DFT results

[r2SCAN+U] RbCoTeO6 [P312, trigonal]: 5p orbital population per Te atom (occupied states) = 1.2, barycentre of the filled part of the Te 5p band referenced to the valence band edge Ev = -4.86 eV, 2p orbital population per O atom (occupied states) = 4.9, barycentre of the filled part of the O 2p band referenced to the valence band edge Ev = -2.23 eV